With r²SCAN, we obtain for Sc5Zn2Bi (I4/mcm) a N(E_F) of 0.71 per eV per atom.

With r²SCAN, we obtain for La2Y2Mg (C2/m) a N(E_F) of 1.03 per eV per atom.

Calculations on Al2Cu5Si (Pbam) with r²SCAN yield a N(E_F) of 0.28 per eV per atom.

With r²SCAN, we obtain for Zn2RhBa2 (C2/m) a N(E_F) of 0.65 per eV per atom.

Calculations on PtRhFeW (I-4m2) with r²SCAN yield a N(E_F) of 0.41 per eV per atom.

Calculations on Sr2Ca6P (Fm-3m) with r²SCAN yield a N(E_F) of 0.69 per eV per atom.

Calculations on InRh8Y3 (R3m) with r²SCAN yield a N(E_F) of 0.87 per eV per atom.

With r²SCAN, we obtain for AgCu2Pd4 (R-3m) a N(E_F) of 0.73 per eV per atom.

With r²SCAN, we obtain for LaYZn2Ga2 (P-3m1) a N(E_F) of 0.45 per eV per atom.

Calculations on Mn2CuF9 (C2/m) with r2SCAN+U yield a N(E_F) of 0.008 per eV per atom.

Calculations on Pd2La (P6/mmm) with r²SCAN yield a N(E_F) of 0.53 per eV per atom.

Calculations on ZnIr3Mg6 (C2/m) with r²SCAN yield a N(E_F) of 0.43 per eV per atom.